Computed values

Q: What does LDA give for CaZn<sub>2</sub>As<sub>2</sub> (No. 129)?
A: The unit cell volume is 191.4 Å³, the number of formula units Z is 2 and the volume per atom is 19.14 Å³.

Task: estimate the PET-MAD-S 1.6 (machine-learned potential) result for Al<sub>2</sub>AsSb (No. 115).
Answer: unit cell volume (4 atoms) 104.5 Å³ and volume per atom 26.13 Å³

Q: What does r2SCAN give for CaCuSn (No. 194)?
A: The unit cell volume (Z = 2) is 135.3 Å³.

Task: estimate the PET-MAD-S 1.6+D3(BJ) (machine-learned potential) result for alpha-caesium lead bromide.
Answer: unit cell volume (5 atoms) 205.3 Å³

Q: What does optB88-vdW give for Tl<sub>3</sub>AsSeS<sub>2</sub> (No. 8)?
A: The unit cell volume is 402.4 Å³ and the number of atoms in the cell is 14.

Task: estimate the r2SCAN result for La<sub>2</sub>YRh<sub>9</sub> (No. 166).
Answer: unit cell volume (hexagonal axes) 640.4 Å³, number of formula units Z 3 and volume per atom 17.79 Å³

Task: estimate the PET-OMat-S (machine-learned potential) result for RbCo<sub>2</sub>Se<sub>2</sub> (No. 139).
Answer: unit cell volume (Z = 2) 212.5 Å³

Q: What does r2SCAN+rVV10 give for CaSc2Au3 (P4/mmm)?
A: The unit cell volume (6 atoms) is 122.1 Å³.

Q: What does HSE06 give for Sr<sub>6</sub>La<sub>2</sub>Al<sub>4</sub>O<sub>15</sub> (No. 9)?
A: The unit cell volume (108 atoms) is 1526 Å³.

Task: estimate the AM05 result for BiRuTi2O6 (R3).
Answer: unit cell volume (hexagonal axes) 342.1 Å³, number of atoms in the cell 30 and volume per atom 11.40 Å³

Task: estimate the r2SCAN+rVV10 result for Au (Im-3m).
Answer: unit cell volume (2 atoms) 34.89 Å³

Q: What does Stillinger-Weber (force field) give for HgZn<sub>2</sub>STe<sub>2</sub> (No. 119)?
A: The unit cell volume is 322.0 Å³ and the number of formula units Z is 2.

Task: estimate the PET-OMat-S (machine-learned potential) result for CuAgHgSnSe<sub>2</sub>Te<sub>2</sub> (No. 5).
Answer: unit cell volume 481.1 Å³ and number of atoms in the cell 16

Q: What does PBE+D3(BJ) give for HfZrS<sub>2</sub>Te<sub>2</sub> (No. 6)?
A: The unit cell volume is 150.9 Å³ and the number of formula units Z is 1.

Task: estimate the r2SCAN result for InMo3O6 (P-1).
Answer: unit cell volume (20 atoms) 287.6 Å³

Task: estimate the r2SCAN result for ZnAlAsSe (Pmm2).
Answer: unit cell volume 91.32 Å³, number of formula units Z 1 and volume per atom 22.83 Å³

Q: What does PET-OMat-S+D3(BJ) (machine-learned potential) give for K<sub>3</sub>PCl<sub>6</sub> (No. 225)?
A: The unit cell volume is 1183 Å³, the number of atoms in the cell is 40 and the volume per atom is 29.57 Å³.

Q: What does GFN1-xTB (tight binding) give for Sn2Ge7Si3 (P3m1)?
A: The unit cell volume is 297.3 Å³ and the number of formula units Z is 1.

Task: estimate the r2SCAN result for Rh6Cd2B (Fm-3m).
Answer: unit cell volume 510.5 Å³ and number of formula units Z 4

Task: estimate the PET-MAD-S 1.6 (machine-learned potential) result for Ta<sub>12</sub>Cr (No. 166).
Answer: unit cell volume (hexagonal axes, 39 atoms) 703.9 Å³

Q: What does SOGGA11 give for Mo<sub>2</sub>CrMn (No. 225)?
A: The unit cell volume is 218.9 Å³, the number of formula units Z is 4 and the volume per atom is 13.68 Å³.

Q: What does PBEsol give for SnCd<sub>3</sub>Se<sub>4</sub> (No. 121)?
A: The unit cell volume (Z = 2) is 481.9 Å³.

Q: What does r2SCAN+SOC give for RbHgAuS<sub>2</sub> (No. 67)?
A: The unit cell volume (20 atoms) is 559.0 Å³.

Task: estimate the r2SCAN result for Re<sub>2</sub>O<sub>7</sub> (perrhenic anhydride) (No. 36).
Answer: unit cell volume (36 atoms) 478.1 Å³ and volume per atom 13.28 Å³